Simulation summary

crystal	symmetry	system	measured	theory	result
CsNpTe2	R-3m	-	-	r2SCAN+rVV10	computed band gap 0.6 eV
CoCrSe2	Pmm2	at 600 K	-	r2SCAN+rVV10	median speed of heat-carrying phonons along the lowest-κ direction 1.1 km s⁻¹; median lifetime of phonons carrying heat along the worst-conducting direction 25 ps
LuO6Sc3	Pcca	-	-	DFT (r2SCAN)	ΔEf -3.8 eV atom⁻¹
Pt6Si5(001) [P2_1/m] on top of Pt(111) [Fm-3m]	-	-	-	r2SCAN+rVV10	work of separation 4.33 J/m^2; shortest nearest-neighbor distance across the interface 2.29 Å; contact potential difference -0.83 eV
VSbS4	C2/m	-	-	r2SCAN+rVV10	absolute value of the nuclear quadrupole coupling constant of antimony 44.3 MHz; position of the highest-frequency peak in the antimony NQR spectrum 12.5 MHz
Li(100) [Im-3m] on top of Ba3SnO(100) [Pm-3m]	-	-	-	r2SCAN+rVV10	work of separation 1.03 J/m^2; shortest nearest-neighbor distance across the interface 2.76 Å; contact potential difference 0.0493 eV
LaSe2	P21/c	interstitial H, in the growth that favours it most	-	r2SCAN+rVV10 with HSE06 band edges	ΔHf (EF = E_VBM + Eg/2) 1.71 eV
Sb2ZnZr	P4/mmm	121Sb Mössbauer spectrum	-	DFT (r2SCAN)	Sb isomer shift relative to InSb -0.82 mm/s; antimony nuclear quadrupole coupling e²Qq -9.18 mm/s; principal EFG component Vzz at the Sb site 20.9 ×10²¹ V/m²; electric field gradient asymmetry η at the antimony nucleus 0.00
MgSe4SiTl2	I-42m	+2% biaxial strain in the (001) plane	-	DFT (PBEsol)	atomic volume 26 Å³/atom
Al4Nb2Y	I4/mmm	-	-	mBEEF	computed band gap 0.0 eV
greenockite (CdS)	-	-	hole mass = 0.8 m_e (density-of-states)	a calculation of effective masses (r2SCAN on HSE06's structure, without spin-orbit coupling)	splitting between the spin-up and spin-down conduction band minima 0.00 eV; vertical energy gap from the conduction band edge to the next band up 1.59 eV; minimum energy spacing between the highest and second-highest valence bands near the band edge 0.00 eV; hole effective mass in the lightest direction 1.18 mₑ; largest principal effective mass of holes 1.45 mₑ; magnitude of the exchange splitting of the valence band edge 0.00 eV
Ir3Ni2	R-3m	-	-	DFT (PBEsol)	atomic volume 13 Å³/atom